Calculated properties

r²SCAN+U+rVV10 gives Ni2MnCl6 (C2/m) a nearest neighbours (Ni–Cl) of 2.40 Å and a nearest neighbours (Mn–Cl) of 2.51 Å. r2SCAN meta-GGA gives Pu4Cl5F4 (I4/m, no. 87) a site moments (Pu) of 4.98 μB. r2SCAN meta-GGA predicts that ZrAs2 (zirconium diarsenide) (P4/nmm, no. 129) has a colour CIELAB (L*) of 79, a colour CIELAB (a*) of -1, a colour CIELAB (b*) of 3 and a colour CIELAB (C*) of 3. DD-RSH-CAM predicts that a Li antisite on the Sc site in LiScO2 (lithium scandate) (I41/amd, no. 141) has a transition level above valence band (+2/+1) of 1.80 eV, a transition level below conduction band (+2/+1) of 5.65 eV, a transition level above valence band (-1/-2) of 2.08 eV and a transition level below conduction band (-1/-2) of 5.37 eV.